Formula & Space group & System & Method & Remark & Result & experiment \\
\hline
perovskite samarium scandate & - & - & PBE0 & - & elastic stiffness c33 304 GPa; elastic stiffness c44 89.5 GPa; elastic stiffness c66 110 GPa & - \\
rock salt CHf & Fm$\bar{3}$m, No. 225 & - & rVV10 & - & elastic stiffness c33 495 GPa; elastic stiffness c44 166 GPa; elastic stiffness c66 166 GPa & C44 = 180 GPa (B1 NaCl, 298 K) \\
C15 CaAl2 & Fd-3m & - & rev-vdW-DF2 & - & elastic stiffness c33 116 GPa; elastic stiffness c44 41.2 GPa; elastic stiffness c66 41.2 GPa & - \\
TaNi6Sn & P4/mmm & - & GGA-PBEsol & - & elastic stiffness c33 296.0 GPa; elastic stiffness c44 111.3 GPa; Poisson's ratio (Hill) 0.306; longitudinal sound speed in the polycrystalline material 5.521 km s⁻¹; transverse sound velocity v$_{t}$ of the polycrystalline aggregate 2.920 km s⁻¹; elastic-constant Debye temperature T$_{D}$ 422.5 K & - \\
TaW$_{2}$ & P6$_{3}$/mmc, No. 194 & - & HSE & - & elastic stiffness c33 431.8 GPa; elastic stiffness c44 80.09 GPa; Poisson's ratio (Hill) 0.337; longitudinal sound speed in the polycrystalline material 4.828 km s⁻¹; transverse sound velocity v$_{t}$ of the polycrystalline aggregate 2.392 km s⁻¹; elastic-constant Debye temperature T$_{D}$ 309.3 K & - \\
antifluorite BBe$_{2}$ & - & - & B3LYP & - & elastic stiffness c33 240 GPa; elastic stiffness c44 135 GPa; elastic stiffness c66 135 GPa & - \\
WPt9In2 & P4/mmm & - & GGA-PBEsol & - & elastic stiffness c33 323.4 GPa; elastic stiffness c44 101.2 GPa; Poisson's ratio (Hill) 0.341 & - \\
NTi & - & - & r²SCAN0 & perhaps far from converged in the k-mesh & elastic stiffness c33 677 GPa; elastic stiffness c44 190 GPa; elastic stiffness c66 190 GPa & C44 = 170 GPa (cubic) \\
C$_{6}$MoTa$_{3}$V$_{2}$ & P4mm, No. 99 & - & GGA-PBEsol & - & elastic stiffness c33 728.1 GPa; elastic stiffness c44 168.3 GPa; Poisson's ratio (Hill) 0.235; longitudinal sound speed in the polycrystalline material 7.483 km s⁻¹; transverse sound velocity v$_{t}$ of the polycrystalline aggregate 4.403 km s⁻¹; elastic-constant Debye temperature T$_{D}$ 670.3 K & - \\
C$_{3}$Hf$_{2}$OSn$_{2}$ & R$\bar{3}$m, No. 166 & P = 15 GPa & r²SCAN & - & elastic stiffness c33 401.7 GPa; elastic stiffness c44 69.70 GPa; Poisson's ratio (Hill) 0.299; longitudinal sound speed in the polycrystalline material 6.040 km s⁻¹; transverse sound velocity v$_{t}$ of the polycrystalline aggregate 3.237 km s⁻¹; elastic-constant Debye temperature T$_{D}$ 466.3 K & - \\
PtS$_{2}$Se$_{2}$Sn & P$\bar{3}$m1, No. 164 & - & rVV10 & - & elastic stiffness c33 32.07 GPa; elastic stiffness c44 13.70 GPa; Poisson's ratio (Hill) 0.289 & - \\
Al$_{4}$CuGe$_{2}$La & R$\bar{3}$m, No. 166 & - & r²SCAN & - & elastic stiffness c33 168.0 GPa; elastic stiffness c44 57.40 GPa; Poisson's ratio (Hill) 0.221; longitudinal sound speed in the polycrystalline material 5.888 km s⁻¹; transverse sound velocity v$_{t}$ of the polycrystalline aggregate 3.525 km s⁻¹; elastic-constant Debye temperature T$_{D}$ 429.2 K & - \\
FePb$_{4}$S$_{14}$Sb$_{6}$ & P2$_{1}$/c, No. 14 & - & r²SCAN+D3 & - & elastic stiffness c33 59.2 GPa; elastic stiffness c44 23.7 GPa; elastic stiffness c66 12.3 GPa & - \\
Ti2AlN & P63/mmc & - & GGA-PBE & - & elastic stiffness c33 286 GPa; elastic stiffness c44 126 GPa; elastic stiffness c66 121 GPa & - \\
BaBiPO6 & P312 & - & r²SCAN & - & elastic stiffness c33 125.4 GPa; elastic stiffness c44 36.11 GPa; Poisson's ratio (Hill) 0.319; longitudinal sound speed in the polycrystalline material 5.184 km s⁻¹; transverse sound velocity v$_{t}$ of the polycrystalline aggregate 2.672 km s⁻¹; elastic-constant Debye temperature T$_{D}$ 364.1 K & - \\